DFT results

Q: What does r2SCAN give for Ge2N3H (space group P63/m)?
A: The theoretical density is 3.57 g/cm^3, the energy above the lowest-energy combination of other phases is 49 meV per atom and the cohesive energy E_c is 4.24 eV per atom.

Task: estimate the r2SCAN result for Zr₃TiSb₄ (space group No. 187) (P-6m2 order with 0% unlike pairs).
Answer: theoretical density 6.949 g/cm^3, nearest-neighbor distance averaged over all atoms 2.857 Å, a-axis lattice constant 4.083 Å and lattice parameter c 26.77 Å

Task: estimate the r2SCAN result for PdSbAs (space group No. 31).
Answer: theoretical density 7.868 g/cm^3, nearest-neighbor distance averaged over all atoms 2.556 Å, a-axis lattice constant 3.951 Å, unit-cell edge length b 5.119 Å, lattice parameter c 6.325 Å and Pd-site bond length averaged over the 6 nearest neighbours 2.604 Å

Task: estimate the r2SCAN+rVV10 result for RhInSb₂ (space group No. 64).
Answer: theoretical density 8.75 g/cm^3, energy above the lowest-energy combination of other phases 153 meV per atom, cohesive energy E_c 3.79 eV per atom and total DOS at the Fermi energy 0.31 per eV per atom

Task: estimate the r2SCAN result for Th₂SnGeTe₂ (space group No. 25).
Answer: theoretical density 8.78 g/cm^3, energy above the lowest-energy combination of other phases 4 meV per atom, cohesive energy E_c 5.06 eV per atom and total DOS at the Fermi energy 0.21 per eV per atom

Task: estimate the r2SCAN result for La₃MoO₆ (space group No. 14).
Answer: theoretical density 6.66 g/cm^3, energy above the lowest-energy combination of other phases 153 meV per atom and cohesive energy E_c 6.59 eV per atom

Task: estimate the r2SCAN+rVV10 result for amorphous silicon aluminum titanium oxide (Si₀.₆₄Al₀.₂₇Ti₀.₀₉O₁.₈₆₅) (remark: a learned potential made the glass).
Answer: mass per unit volume 2.41 g/cm^3

Q: What does r2SCAN+rVV10 give for amorphous As-Se-S-Si (31 at.% Se, 27 at.% S and 11 at.% Si, balance As) (remark: a learned potential made the glass)?
A: The mass per unit volume is 3.52 g/cm^3.

Q: What does r2SCAN give for TaW2N5 (space group Pca21)?
A: The theoretical density is 10.98 g/cm^3, the energy above the lowest-energy combination of other phases is 47 meV per atom and the cohesive energy E_c is 6.71 eV per atom.

Q: What does r2SCAN+rVV10 give for BaAg₂Bi₂ (space group No. 11)?
A: The theoretical density is 8.91 g/cm^3.

Q: What does r2SCAN+rVV10 give for HfNbSn (space group No. 139)?
A: The theoretical density is 10.45 g/cm^3, the energy above the lowest-energy combination of other phases is 3 meV per atom, the cohesive energy E_c is 6.02 eV per atom and the total DOS at the Fermi energy is 0.41 per eV per atom.

Task: estimate the r2SCAN result for SrPr4Sn15C (space group P4/mmm) (no spin).
Answer: theoretical density 7.30 g/cm^3 and total DOS at the Fermi energy 0.384 per eV per atom